{"formula": "Br3 Ga1 Si1", "sg": "P2/m", "xc": "r2SCAN+rVV10", "density [g/cm³]": 3.71, "cohesive energy [eV/atom]": 3.14}
{"formula": "B6 Nb1 Ta2", "sg": "P6/mmm", "xc": "r2SCAN meta-GGA", "density [g/cm³]": 10.47, "cohesive energy [eV/atom]": 7.32, "states at Fermi level [per eV per atom]": 0.31}
{"formula": "Ag4 Cl5 K1", "sg": "I-4", "xc": "r2SCAN meta-GGA", "density [g/cm³]": 3.94, "energy above competing phases [meV/atom]": 52, "cohesive energy [eV/atom]": 2.79}
{"formula": "Mg1 O7 Pb2 Sr2", "sg": "P-42_1m", "case": "without spin polarization", "xc": "r2SCAN meta-GGA", "density [g/cm³]": 5.79, "cohesive energy [eV/atom]": 4.50}
{"formula": "Ba2 Rh1", "sg": "Fm-3m", "xc": "r2SCAN+rVV10", "density [g/cm³]": 6.08, "energy above competing phases [meV/atom]": 24, "cohesive energy [eV/atom]": 3.59, "states at Fermi level [per eV per atom]": 0.85}
{"formula": "F11 K4 Ni3", "sg": "Cmmm", "xc": "r2SCAN+U", "density [g/cm³]": 3.54, "energy above competing phases [meV/atom]": 27}
{"formula": "SrFeScO4", "sg": "P21/m", "xc": "r2SCAN+U+rVV10", "density [g/cm³]": 4.39}
{"formula": "Cs3 Mn2 O6", "sg": "R3m", "xc": "r2SCAN+U", "density [g/cm³]": 4.55}